{"formula": "hexagonal HfPtIn", "sg": "P-62c, No. 190", "xc": "r²SCAN", "formation energy per atom [eV atom⁻¹]": -0.86}
{"formula": "MoO3", "sg": "C2", "xc": "r²SCAN", "formation energy per atom [eV atom⁻¹]": -2.00, "expt.": "MoO3 (Pnma): formation enthalpy -755.3 kJ/mol, or -1.957 eV/atom (298 K)"}
{"formula": "tetragonal CaCu2O2", "sg": "P4_12_12, No. 92", "xc": "r2SCAN+U", "formation energy per atom [eV atom⁻¹]": -1.63}
{"formula": "orthorhombic C3H9Cl3MnN2O2", "sg": "Pca2_1, No. 29", "xc": "r2SCAN+U+rVV10", "formation energy per atom [eV atom⁻¹]": -0.72}
{"formula": "Sc4TeS3", "sg": "Cmmm", "case": "no spin", "xc": "r²SCAN", "formation energy per atom [eV atom⁻¹]": -1.86}
{"formula": "orthorhombic SrCaSc2Sb2O2", "sg": "Pmm2, No. 25", "xc": "GGA-PBEsol", "formation energy per atom [eV atom⁻¹]": -2.06}
{"formula": "tetragonal Hf2TiAlC", "sg": "P4/mmm, No. 123", "xc": "r²SCAN", "formation energy per atom [eV atom⁻¹]": -0.59}
{"formula": "rhombohedral PbPuCl6", "sg": "R-3, No. 148", "xc": "r2SCAN+U", "formation energy per atom [eV atom⁻¹]": -1.77}
{"formula": "monoclinic Ca2La", "sg": "Cm, No. 8", "xc": "r²SCAN", "formation energy per atom [eV atom⁻¹]": 0.03}
{"formula": "orthorhombic Sm4SnS2", "sg": "Cmcm, No. 63", "xc": "r²SCAN", "formation energy per atom [eV atom⁻¹]": -1.63}
{"formula": "tetragonal Pt8Cu", "sg": "I4/mmm, No. 139", "xc": "r²SCAN", "formation energy per atom [eV atom⁻¹]": -0.06}
{"formula": "tetragonal Tl2AgF6", "sg": "P4_2/mnm, No. 136", "xc": "r²SCAN", "formation energy per atom [eV atom⁻¹]": -1.76}
{"formula": "La4In3Ga", "sg": "P4/mmm", "xc": "r²SCAN", "formation energy per atom [eV atom⁻¹]": -0.63}
{"formula": "tetragonal LaAg2AlPb", "sg": "P4/mmm, No. 123", "case": "superlattice period 2 + 2", "xc": "r²SCAN", "formation energy per atom [eV atom⁻¹]": -0.35}
{"formula": "Sc6AlGaO", "sg": "F-43m", "xc": "r²SCAN", "formation energy per atom [eV atom⁻¹]": -1.02}
{"formula": "trigonal Sr3NiNb2O9 (strontium nickel niobate)", "sg": "P-3m1, No. 164", "xc": "r2SCAN+U", "formation energy per atom [eV atom⁻¹]": -3.04}
{"formula": "tetragonal Ta2RhPd", "sg": "P4/mmm, No. 123", "xc": "SOGGA11", "formation energy per atom [eV atom⁻¹]": -0.43}
{"formula": "LaCu3Si", "sg": "P4mm", "xc": "LDA", "remark": "doubtful: it includes the strain energy of another functional's geometry", "formation energy per atom [eV atom⁻¹]": -0.32}
{"formula": "K2La2PaSe6", "sg": "C2/m", "xc": "r2SCAN+rVV10", "formation energy per atom [eV atom⁻¹]": -1.95}
{"formula": "rhombohedral Ti3Ir3Al2", "sg": "R3m, No. 160", "xc": "GGA-PBEsol", "formation energy per atom [eV atom⁻¹]": -0.83}
{"formula": "orthorhombic LiCaZn4Ga2Al2", "sg": "C222, No. 21", "xc": "LDA", "formation energy per atom [eV atom⁻¹]": -0.15}
{"formula": "triclinic YAg3PdO4", "sg": "P1, No. 1", "xc": "r²SCAN", "formation energy per atom [eV atom⁻¹]": -1.24}
{"formula": "tetragonal BaPdSiGe2", "sg": "I4mm, No. 107", "xc": "LDA", "remark": "doubtful: it includes the strain energy of another functional's geometry", "formation energy per atom [eV atom⁻¹]": -0.61}
{"formula": "orthorhombic Ba4OSe3", "sg": "Pmm2, No. 25", "xc": "r2SCAN+rVV10", "formation energy per atom [eV atom⁻¹]": -2.38}
{"formula": "monoclinic Ba3Mg2CdO6", "sg": "C2, No. 5", "xc": "rSCAN", "remark": "doubtful: it includes the strain energy of another functional's geometry", "formation energy per atom [eV atom⁻¹]": -2.58}
{"formula": "LaCuZnGa2", "sg": "I-4m2", "xc": "HSE", "formation energy per atom [eV atom⁻¹]": -0.54}
{"formula": "BeCdGeO4", "sg": "I-4", "xc": "GGA-PBEsol", "formation energy per atom [eV atom⁻¹]": -1.87}
{"formula": "orthorhombic KCu2NbS4", "sg": "Ama2, No. 40", "xc": "r²SCAN", "formation energy per atom [eV atom⁻¹]": -1.00}
{"formula": "cubic La3SbI3", "sg": "I4_132, No. 214", "xc": "r²SCAN", "formation energy per atom [eV atom⁻¹]": -1.55}
{"formula": "tetragonal Cu4Si5S8", "sg": "I-4m2, No. 119", "xc": "HSE", "formation energy per atom [eV atom⁻¹]": -0.46}
{"formula": "Aurivillius-phase barium bismuth niobate", "xc": "HSE", "formation energy per atom [eV atom⁻¹]": -2.27}
{"formula": "tetragonal AgSnSeF", "sg": "P4/nmm, No. 129", "xc": "SevenNet-0 (machine-learned potential)", "formation energy per atom [eV atom⁻¹]": -0.93}